Simulation summary

With DFT-r2SCAN, we obtain for delafossite InAgO₂ in R-3m, No. 166 an α_e of 0.657, a stabilisation energy of the electron polaron of 42 meV, a conduction-band polaron mass of 0.36 m_e, a hole polaron coupling constant (Froehlich alpha) of 1.61 and a binding energy of the hole polaron of 104 meV.
With r2SCAN+rVV10 and r2SCAN, we obtain for InSbS₄ in P2/m, No. 10 an α_e of 0.862, a stabilisation energy of the electron polaron of 30 meV, a conduction-band polaron mass of 0.65 m_e, a hole polaron coupling constant (Froehlich alpha) of 1.16, a binding energy of the hole polaron of 41 meV and a polaron-renormalised hole mass of 1.1 m_e.
Calculations on Ca₂BaSb₂ in P-3m1, No. 164 with r2SCAN+rVV10 and r2SCAN yield an α_e of 1.33, a stabilisation energy of the electron polaron of 26 meV, a conduction-band polaron mass of 0.70 m_e, a hole polaron coupling constant (Froehlich alpha) of 1.62, a binding energy of the hole polaron of 32 meV and a polaron-renormalised hole mass of 0.99 m_e.
Calculations on VBi₂AgO₆ in R3, No. 146 with DFT-r2SCAN yield an α_e of 2.42, a stabilisation energy of the electron polaron of 130 meV, a hole polaron coupling constant (Froehlich alpha) of 2.60 and a binding energy of the hole polaron of 139 meV.
With DFT-r2SCAN, we obtain for Al₂Sr₃O₆ in I4/mmm, No. 139 an α_e of 2.47, a stabilisation energy of the electron polaron of 172 meV, a conduction-band polaron mass of 1.1 m_e and a mean LO phonon frequency ω_LO of 68 meV.
With DFT-r2SCAN, we obtain for ordered Ga₀.₅Al₁.₅O₃ in R-3, No. 148 an α_e of 1.59, a stabilisation energy of the electron polaron of 159 meV, a conduction-band polaron mass of 0.53 m_e, a hole polaron coupling constant (Froehlich alpha) of 5.00, a binding energy of the hole polaron of 530 meV and a mean LO phonon frequency ω_LO of 98 meV.
Calculations on CaHfGeO5 in C2/c with DFT-r2SCAN yield an α_e of 2.61, a stabilisation energy of the electron polaron of 151 meV, a conduction-band polaron mass of 0.76 m_e, a hole polaron coupling constant (Froehlich alpha) of 4.77, a binding energy of the hole polaron of 302 meV and a mean LO phonon frequency ω_LO of 56 meV.
With DFT-r2SCAN, we obtain for NaPb2IO6 in P21/c an α_e of 5.47, a stabilisation energy of the electron polaron of 234 meV, a hole polaron coupling constant (Froehlich alpha) of 5.48, a binding energy of the hole polaron of 235 meV and a mean LO phonon frequency ω_LO of 40 meV.
With r2SCAN+rVV10 and r2SCAN, we obtain for BiSbSe₃ in Pnma, No. 62 an α_e of 0.680, a stabilisation energy of the electron polaron of 12 meV, a conduction-band polaron mass of 0.24 m_e, a hole polaron coupling constant (Froehlich alpha) of 1.33, a binding energy of the hole polaron of 25 meV and a polaron-renormalised hole mass of 1.1 m_e.
With DFT-r2SCAN, we obtain for Li₈GeO₆ in P6₃cm, No. 185 an α_e of 2.32, a stabilisation energy of the electron polaron of 194 meV, a conduction-band polaron mass of 0.99 m_e, a hole polaron coupling constant (Froehlich alpha) of 7.49 and a mean LO phonon frequency ω_LO of 81 meV.
With r2SCAN+rVV10 and r2SCAN, we obtain for C₂H₂N₈O₃Pb in C2/c, No. 15 an α_e of 7.67, a hole polaron coupling constant (Froehlich alpha) of 11.2 and a mean LO phonon frequency ω_LO of 22 meV.
Calculations on hexagonal Y₂O₂S in P-3m1, No. 164 with DFT-r2SCAN yield an α_e of 1.71, a stabilisation energy of the electron polaron of 106 meV, a conduction-band polaron mass of 0.95 m_e, a hole polaron coupling constant (Froehlich alpha) of 2.43 and a binding energy of the hole polaron of 153 meV.
Calculations on apatite-type Sr₅As₃O₁₂Cl with DFT-r2SCAN yield an α_e of 3.03, a stabilisation energy of the electron polaron of 131 meV, a conduction-band polaron mass of 0.86 m_e and a mean LO phonon frequency ω_LO of 42 meV.
With DFT-r2SCAN, we obtain for Li2BeF4 in R-3 an α_e of 3.73, a stabilisation energy of the electron polaron of 308 meV, a conduction-band polaron mass of 1.8 m_e, a hole polaron coupling constant (Froehlich alpha) of 17.3 and a mean LO phonon frequency ω_LO of 78 meV.
Calculations on HoNaCs₂Cl₆ in Fm-3m, No. 225 with r2SCAN+rVV10 and r2SCAN yield an α_e of 7.14, a hole polaron coupling constant (Froehlich alpha) of 9.58 and a mean LO phonon frequency ω_LO of 21 meV.
Calculations on ordered In₀.₂₅Ga₁.₇₅O₃ in P-1, No. 2 with DFT-r2SCAN yield an α_e of 1.22, a stabilisation energy of the electron polaron of 87 meV, a conduction-band polaron mass of 0.32 m_e, a hole polaron coupling constant (Froehlich alpha) of 5.79 and a mean LO phonon frequency ω_LO of 70 meV.